| compound | space group | functional | remark | result |
|---|---|---|---|---|
| CdCuO6Sn2 | R3 | GGA-PBEsol | - | unit-cell volume (hexagonal axes) 362.8 Å³; number of formula units Z 3 |
| As2Ga4PSb | Pm | GGA-PBE | - | unit-cell volume (8 atoms) 196.1 Å³; volume per atom 24.51 Å³ |
| AuPt6Zn5 | Immm | r2SCAN meta-GGA | - | unit-cell volume (24 atoms) 349.2 Å³ |
| CoFe2 | P-3m1 | r2SCAN meta-GGA | - | unit-cell volume 103.2 Å³; number of atoms in the cell 9 |
| As2HfMn | P3m1 | r2SCAN meta-GGA | - | unit-cell volume 87.88 Å³; number of formula units Z 1 |
| Br8H2OsTl | C2/m | r2SCAN+rVV10 | - | unit-cell volume 668.9 Å³; number of formula units Z 2 |
| Cu2Ga4As2SeS3 | C2 | r2SCAN+D3(BJ) | - | unit-cell volume (24 atoms) 484.1 Å³ |
| GaKS4Si | I-4 | vdW-DF2 | - | unit-cell volume (14 atoms) 369.5 Å³ |
| Mg3CdCu2 | P4/mmm | GGA-PBEsol | - | unit-cell volume 100.8 Å³; number of formula units Z 1 |
| Cu5Zn2Si | I4/mmm | r2SCAN meta-GGA | - | unit-cell volume (16 atoms) 192.5 Å³ |
| Ag7Cu | Fm-3m | GGA-PBEsol | - | unit-cell volume (Z = 4) 513.4 Å³ |
| zinc-blende CuI | - | r2SCAN+D3(BJ) | - | unit-cell volume (Z = 4) 216.1 Å³; volume per atom 27.02 Å³ |
| Nb5Si3 | I4/mcm | AM05 | - | unit-cell volume (32 atoms) 504.3 Å³ |
| Hf4TaMo3Nb4 | I4mm | r2SCAN meta-GGA | - | unit-cell volume (24 atoms) 447.1 Å³ |
| In4NbRh6Ti | Fmmm | GGA-PBEsol | doubtful: it relaxed to a cell whose proportions differ from the given one's by over 8% | unit-cell volume 765.2 Å³; number of formula units Z 4; volume per atom 15.94 Å³ |
| Ba3(AsO4)2 | R-3m | r2SCAN+rVV10 | - | unit-cell volume (hexagonal axes) 606.5 Å³; number of atoms in the cell 39 |
| Nb3Fe2Ni | I4/mmm | r2SCAN meta-GGA | doubtful | unit-cell volume (Z = 4) 351.1 Å³ |
| Sr2CoNiO5 | P4/mmm | GGA-PBE | - | unit-cell volume 112.1 Å³; number of atoms in the cell 9 |
| CsFe4O8Rb | R3 | r2SCAN meta-GGA | - | unit-cell volume (hexagonal axes) 667.8 Å³; number of formula units Z 3 |
| CaF6Mn | C2/m | PET-OMat-S+D3(BJ) (machine-learned potential) | - | unit-cell volume (Z = 2) 249.1 Å³ |
| ordered Li3As0.5P0.5 | Amm2 | SevenNet-0 (machine-learned potential) | - | unit-cell volume (16 atoms) 250.6 Å³ |
| Pd8PtSn2 | Immm | GGA-PBEsol | - | unit-cell volume (Z = 2) 353.1 Å³ |
| Cu3NbO4 | I-42m | r2SCAN meta-GGA | - | unit-cell volume 197.6 Å³; number of atoms in the cell 16; volume per atom 12.35 Å³ |
| Cl8Rb6Sn | R-3 | r2SCAN+rVV10 | - | unit-cell volume (hexagonal axes) 1486 Å³; number of atoms in the cell 45 |
| Zr2Ga | I4/mcm | DFT-LDA | - | unit-cell volume (12 atoms) 229.9 Å³; volume per atom 19.16 Å³ |
| Ba2CuTe3 | P-6 | GGA-PBE | - | unit-cell volume 287.8 Å³; number of atoms in the cell 6; volume per atom 47.97 Å³ |
| alpha-CsF2H | I4/mcm | rev-vdW-DF2 | - | unit-cell volume (Z = 4) 293.3 Å³ |
| ReS3SeV | P3m1 | PBE+D3(BJ) | - | unit-cell volume (Z = 2) 202.8 Å³ |
| Cu2In2S3Te | C2 | r2SCAN meta-GGA | - | unit-cell volume (16 atoms) 371.4 Å³ |
| GaN3ScY | Imm2 | PET-OMat-S+D3(BJ) (machine-learned potential) | - | unit-cell volume (Z = 2) 142.5 Å³; volume per atom 11.87 Å³ |
| AlAs4Ga5P2 | R3 | r2SCAN meta-GGA | - | unit-cell volume (hexagonal axes, Z = 3) 788.9 Å³; volume per atom 21.91 Å³ |
| Al3As4In2N | R3m | r2SCAN+rVV10 | - | unit-cell volume (hexagonal axes, 30 atoms) 664.3 Å³ |